Computed values

PdSc4Zn3 (P4/mmm) was studied in r2SCAN, where its net magnetic moment equals 0.00 μB/formula unit.
MgSe5Zn4 (I-4m2) was studied in r²SCAN+rVV10, where its net magnetic moment equals 0.00 μB/formula unit.
CCdTi2 (P6_3/mmc) was studied in r2SCAN, where its net magnetic moment equals 0.00 μB/formula unit.
BiCo2Se5Y (P4/nmm) was studied in r²SCAN+rVV10, where its net magnetic moment equals 0.00 μB/formula unit.
Ga2Ni2Sr (Fddd) was studied in r2SCAN, where its net magnetic moment equals 0.00 μB/formula unit.
Within r2SCAN, Au2MgO4 (C222_1) is found to have a net magnetic moment of 0.00 μB/formula unit.
Rb2PtBr2Cl3 (I4/mmm) was studied in r²SCAN+rVV10, where its net magnetic moment equals 0.00 μB/formula unit.
Pt3Sn2Zn5 (P-6m2) was studied in r2SCAN, where its net magnetic moment equals 0.00 μB/formula unit.